{"formula": "Ti2Nb4Al3C3", "sg": "#15", "xc": "DFT (r2SCAN)", "bare plasma frequency ωpl [eV]": 3.56, "rms band velocity at the Fermi level [×10⁵ m/s]": 4.52, "product of electrical resistivity ρ and carrier mean free path λ [×10⁻¹⁶ Ω m²]": 18.9, "lowest Drude plasma frequency [eV]": 2.36, "maximum plasma frequency [eV]": 4.03, "product of bulk resistivity and mean free path (ρ0λ) along the optimal axis [×10⁻¹⁶ Ω m²]": 15.4}
{"formula": "SnSi2", "sg": "#191", "xc": "r2SCAN+SOC", "N(E) within ~0.2 eV of EF [states/eV per atom]": 0.511, "mean Fermi speed [10⁵ m/s]": 11.61}
{"formula": "SrMgBr4", "sg": "#10", "xc": "r2SCAN+rVV10", "hull distance [meV per atom]": 76, "cohesive energy Ec [eV per atom]": 3.61, "crystallographic density Dx [g/cm3]": 3.80}
{"formula": "CsMg4PAs2", "sg": "#123", "case": "pressurized to 1.5 GPa", "xc": "MACE-MPA-0 (machine-learned potential)", "minimum optical phonon frequency ω_min at the Γ point (imaginary modes negative) [cm⁻¹]": 47.80}
{"formula": "Ti2MoPd", "sg": "#123", "xc": "DFT (r2SCAN)", "ratio of the two largest principal plasma energies (smaller/larger)": 1, "solar absorptance of a flat surface [%]": 38, "visible light transmission (VLT) at 200 nm film thickness [%]": 0.00, "plasmonic quality factor −ε1/ε2 at 555 nm": 0.18, "power reflection coefficient at 555 nm [%]": 63, "polarised reflectance contrast ΔR at 555 nm [points]": 6}
{"formula": "ZnMoN2", "sg": "P63mc", "xc": "BLYP", "cell volume per atom [Å³/atom]": 11.2}
{"formula": "triplite lithium copper fluorosulfate", "xc": "DFT (r2SCAN)", "elastic stiffness constant C46 [GPa]": -9.0}
{"formula": "SrTi2Pt2", "sg": "I4/mmm", "xc": "hybrid DFT (HSE06)", "N(E) within ~0.2 eV of EF [states/eV per atom]": 0.505}
{"formula": "ZrPtCuIn", "sg": "#216", "xc": "DFT (r2SCAN)", "wavelength of the dip in reflectivity [nm]": 420, "R_min at the reflectivity dip [%]": 43}
{"formula": "CaCrFeC2", "sg": "#119", "xc": "DFT (r2SCAN)", "optical reflectivity R at 450 nm [%]": 36, "optical reflectivity R at 550 nm [%]": 36, "optical reflectivity R at 633 nm [%]": 40, "optical reflectivity R at 650 nm [%]": 40}
{"formula": "LiGa(SO4)2", "sg": "#12", "xc": "DFT (r2SCAN)", "average Bader volume per Li atom [Å³]": 3.4, "average Bader volume per Ga atom [Å³]": 6.8, "average Bader volume per S atom [Å³]": 3.5, "average Bader volume per O atom [Å³]": 14.3}
{"formula": "Y4Co2InGe4", "sg": "#12", "xc": "DFT (r2SCAN)", "average Bader volume per Y atom [Å³]": 16.0, "average Bader volume per Co atom [Å³]": 15.6, "average Bader volume per In atom [Å³]": 28.8, "average Bader volume per Ge atom [Å³]": 23.7}
{"formula": "Sc2Cu6Al", "sg": "#164", "xc": "DFT (r2SCAN)", "average net Bader charge per Sc atom [e]": 1.60, "average net Bader charge per Cu atom [e]": -0.72, "average net Bader charge per Al atom [e]": 1.12}
{"formula": "ordered In0.5Ga0.5As0.75Sb0.25", "sg": "#156", "xc": "PET-OMat-S (machine-learned potential)", "remark": "without LO-TO splitting", "ω_max(Γ) [cm⁻¹]": 233}
{"formula": "Rb3As4OBr2Cl4F7", "sg": "#1", "xc": "hybrid DFT (HSE06)", "calculated smallest valence-to-conduction band separation at the same k-point [eV]": 5.01, "bandgap calculated with spin–orbit coupling (SOC) [eV]": 4.95, "crystallographic density Dx [g/cm3]": 2.75, "E_compound − E_competing phases [meV per atom]": 22}
{"formula": "HoBi2O4Cl", "sg": "#123", "case": "electron carriers", "xc": "r2SCAN with spin–orbit coupling", "S (300 K, doping 1e+18 cm⁻³) [uV/K]": -347, "S (300 K, doping 1e+19 cm⁻³) [uV/K]": -163, "S (300 K, doping 1e+20 cm⁻³) [uV/K]": -47}